When monoclinic As6 Ba1 Pt4 in C2/c, #15 is calculated with HSE06 + spin-orbit coupling, the intrinsic thermopower at room temperature with a scattering rate proportional to the density of states is -379 uV/K, the intrinsic thermopower at 600 K with a scattering rate proportional to the density of states is -301 uV/K and the intrinsic thermopower at 900 K with a scattering rate proportional to the density of states is -262 uV/K.
We ran HSE06 + spin-orbit coupling on kesterite Ag2ZnSnTe4 and found that its intrinsic thermopower at 600 K with a scattering rate proportional to the density of states is -556 uV/K and its intrinsic thermopower at 900 K with a scattering rate proportional to the density of states is -351 uV/K.
We ran r²SCAN + spin-orbit coupling on monoclinic La4 O7 Pd1 in C2/m, #12 (remark: The undoped crystal's own electrons and holes change the coefficient by 10 μV/K or more up to 10¹⁸ per cm³ at 600 K and up to 10²⁰ at 900 K, and the second set's often at heavier doping and lower temperature too. Those values, of which some even have their sign reversed, hang on the gap, and on giving electrons and holes the same relaxation time. r2SCAN usually makes a gap too narrow. HSE06 gives these bands a gap of 2.17 eV) and found that its intrinsic thermopower at 600 K with a scattering rate proportional to the density of states is -612 uV/K and its intrinsic thermopower at 900 K with a scattering rate proportional to the density of states is -446 uV/K.
We ran r²SCAN + spin-orbit coupling on orthorhombic Ba1 Mg1 Sb2 Sn1 in Cmc2_1, #36 (remark: The undoped crystal's own electrons and holes change the coefficient by 10 μV/K or more up to 10²¹ per cm³ at 300 K, up to 10²¹ at 600 K and up to 10²¹ at 900 K, and the second set's often at heavier doping and lower temperature too. Those values, of which some even have their sign reversed, hang on the overlap, and on giving electrons and holes the same relaxation time. r2SCAN can close a real gap. HSE06 gives these bands no gap) and found that its intrinsic thermopower at room temperature with a scattering rate proportional to the density of states is -11 uV/K, its intrinsic thermopower at 600 K with a scattering rate proportional to the density of states is -24 uV/K and its intrinsic thermopower at 900 K with a scattering rate proportional to the density of states is -33 uV/K.
When rhombohedral Bi2 S1 Se2 in R3m, #160 is calculated with r²SCAN + spin-orbit coupling (remark: The undoped crystal's own electrons and holes change the coefficient by 10 μV/K or more up to 10¹⁸ per cm³ at 300 K, up to 10¹⁹ at 600 K and up to 10²⁰ at 900 K, and the second set's often at heavier doping and lower temperature too. Those values, of which some even have their sign reversed, hang on the gap, and on giving electrons and holes the same relaxation time. r2SCAN usually makes a gap too narrow. HSE06 gives these bands a gap of 0.38 eV), the intrinsic thermopower at room temperature with a scattering rate proportional to the density of states is -356 uV/K, the intrinsic thermopower at 600 K with a scattering rate proportional to the density of states is -218 uV/K and the intrinsic thermopower at 900 K with a scattering rate proportional to the density of states is -153 uV/K.
When Sr2CdAs2 in Cmc21 is calculated with HSE06 + spin-orbit coupling, the intrinsic thermopower at 600 K with a scattering rate proportional to the density of states is -985 uV/K and the intrinsic thermopower at 900 K with a scattering rate proportional to the density of states is -668 uV/K.
When cubic Au3 Bi4 La3 in I-43d, #220 is calculated with HSE06 + spin-orbit coupling, the intrinsic thermopower at room temperature with a scattering rate proportional to the density of states is -798 uV/K, the intrinsic thermopower at 600 K with a scattering rate proportional to the density of states is -422 uV/K and the intrinsic thermopower at 900 K with a scattering rate proportional to the density of states is -285 uV/K.
When orthorhombic Ag1 Ga1 S1 Se1 in I2_12_12_1, #24 is calculated with r²SCAN + spin-orbit coupling (remark: The undoped crystal's own electrons and holes change the coefficient by 10 μV/K or more up to 10¹⁸ per cm³ at 900 K, and the second set's often at heavier doping and lower temperature too. Those values hang on the gap, and on giving electrons and holes the same relaxation time. r2SCAN usually makes a gap too narrow. HSE06 gives these bands a gap of 1.83 eV), the intrinsic thermopower at 900 K with a scattering rate proportional to the density of states is -652 uV/K.
We ran r²SCAN + spin-orbit coupling on tetragonal Ca1 Sb1 Sr1 in I4/mmm, #139 (remark: The undoped crystal's own electrons and holes change the coefficient by 10 μV/K or more up to 10¹⁸ per cm³ at 300 K, up to 10²⁰ at 600 K and up to 10²¹ at 900 K, and the second set's often at heavier doping and lower temperature too. Those values, of which some even have their sign reversed, hang on the gap, and on giving electrons and holes the same relaxation time. r2SCAN usually makes a gap too narrow) and found that its intrinsic thermopower at room temperature with a scattering rate proportional to the density of states is -533 uV/K, its intrinsic thermopower at 600 K with a scattering rate proportional to the density of states is -301 uV/K and its intrinsic thermopower at 900 K with a scattering rate proportional to the density of states is -228 uV/K.
When tetragonal Ag1 O1 Te1 Y1 in P4/nmm, #129 is calculated with r²SCAN + spin-orbit coupling, the intrinsic thermopower at 900 K with a scattering rate proportional to the density of states is 494 uV/K.
We ran r²SCAN + spin-orbit coupling on monoclinic Ag2 S3 Sn1 Te1 Zn1 in Cm, #8 (remark: The undoped crystal's own electrons and holes change the coefficient by 10 μV/K or more up to 10¹⁹ per cm³ at 600 K and up to 10²⁰ at 900 K, and the second set's often at heavier doping and lower temperature too. Those values, of which some even have their sign reversed, hang on the gap, and on giving electrons and holes the same relaxation time. r2SCAN usually makes a gap too narrow. HSE06 gives these bands a gap of 0.89 eV) and found that its intrinsic thermopower at room temperature with a scattering rate proportional to the density of states is -560 uV/K, its intrinsic thermopower at 600 K with a scattering rate proportional to the density of states is -256 uV/K and its intrinsic thermopower at 900 K with a scattering rate proportional to the density of states is -166 uV/K.
When rhombohedral ordered Ba0.8Sr0.2Te in R-3m, #166 is calculated with r²SCAN + spin-orbit coupling, the intrinsic thermopower at 900 K with a scattering rate proportional to the density of states is -348 uV/K.